Computed values

With r2SCAN meta-GGA, we obtain for trigonal LiAlTe2 [P3m1] a volume of the unit cell of 106.4 Å³ and a number of formula units Z of 1.
With HSEsol, we obtain for cubic CrFe4Pt [F-43m] a volume of the unit cell (24 atoms) of 318.9 Å³ and a volume per atom of 13.29 Å³.
Calculations on monoclinic SrPtCl6 [C2/c] with r²SCAN+rVV10 yield a volume of the unit cell (32 atoms) of 795.2 Å³.
With r²SCAN+U, we obtain for LiTi8O16 [P1] a volume of the unit cell of 263.5 Å³ and a number of formula units Z of 1.
With HSE06 hybrid DFT, we obtain for RaPbCl2F2 [P4mm] a volume of the unit cell (6 atoms) of 138.4 Å³.
Calculations on tetragonal LiBeSb [P4/nmm] with GGA-PBEsol yield a volume of the unit cell of 98.32 Å³ and a number of formula units Z of 2.
Calculations on orthorhombic Cu2ZnSiS4 [Pmn2_1] with PET-OMat-S+D3(BJ) (machine-learned potential) yield a volume of the unit cell (16 atoms) of 282.1 Å³.
Calculations on tetragonal ZrGeTe [P4/nmm] with r2SCAN meta-GGA yield a volume of the unit cell (Z = 2) of 142.6 Å³.